r2SCAN meta-GGA predicts that TiO2(B) (space group C2/m) has a unit cell volume of 285.4 Å³, a number of formula units Z of 8 and a volume per atom of 11.89 Å³. MACE-MPA-0 (machine-learned potential) predicts that LaGeNO2 (space group Pmma) has a unit cell volume of 119.6 Å³ and a number of atoms in the cell of 10. r2SCAN+rVV10 predicts that triclinic C18H12N4 (space group P-1) has a unit cell volume (34 atoms) of 354.4 Å³. r2SCAN+rVV10 predicts that hexagonal VS2 (space group P-62c) has a unit cell volume (42 atoms) of 770.3 Å³. r2SCAN+rVV10 gives CaLa3P4 (space group Pm-3m) a unit cell volume of 216.4 Å³ and a number of atoms in the cell of 8. r2SCAN meta-GGA gives CoFeO3 (space group R3c) (remark: doubtful) a unit cell volume (hexagonal axes, Z = 6) of 283.6 Å³. r2SCAN meta-GGA predicts that CuAg24Sn7 (space group Imm2) has a unit cell volume (64 atoms) of 1181 Å³. r2SCAN+rVV10 predicts that orthorhombic BaAc7Sb5Te2Se (space group Pmmm) has a unit cell volume of 608.5 Å³ and a number of formula units Z of 1. optB88-vdW predicts that monoclinic OsMo7Se16 (space group Cm) has a unit cell volume of 1014 Å³ and a number of atoms in the cell of 48. MACE-MPA-0 (machine-learned potential) gives cubic HfZr3N (space group Pm-3m) a unit cell volume of 94.18 Å³, a number of formula units Z of 1 and a volume per atom of 18.84 Å³. DFT (PBEsol) gives MgNiAgIn (space group P-42m) a unit cell volume of 259.2 Å³, a number of formula units Z of 4 and a volume per atom of 16.20 Å³. r2SCAN+rVV10 predicts that monoclinic RbY2SbS5 (space group P21/m) has a unit cell volume of 510.3 Å³ and a number of formula units Z of 2. PBEsol+D3(BJ) gives CsRbNa2BrCl3 (space group Cm) a unit cell volume of 468.8 Å³ and a number of atoms in the cell of 16. r2SCAN meta-GGA predicts that La2YAlO6 (space group P21) has a unit cell volume (20 atoms) of 299.0 Å³. r2SCAN meta-GGA predicts that tetragonal Ti8Co5Ir3 (space group I4/mmm) has a unit cell volume of 449.1 Å³ and a number of atoms in the cell of 32. r2SCAN meta-GGA predicts that rhombohedral Al4P2AsSb (space group R3m) has a unit cell volume (hexagonal axes, 24 atoms) of 556.1 Å³ and a volume per atom of 23.17 Å³.